| Crystal | Symmetry | Functional | Result |
|---|---|---|---|
| AlCa2FeO3P | #129 | HSE06 | electron effective mass along the lightest direction 0.55 m₀; conduction-band effective mass along the heaviest axis 6.6 m₀; electron effective mass for density of states calculations 0.99 m₀; N_c at room temperature 2.5e+19 cm⁻³; m_h* 0.67 m₀; smallest eigenvalue of the hole effective mass tensor 0.44 m₀ |
| tetragonal perovskite CrO3Sr | - | HSE06 | electron effective mass along the lightest direction 0.19 m₀; electron effective mass for density of states calculations 0.99 m₀; N_c at room temperature 2.5e+19 cm⁻³; m_h* 2.3 m₀; smallest eigenvalue of the hole effective mass tensor 1.2 m₀; largest eigenvalue of the hole effective mass tensor 4.7 m₀ |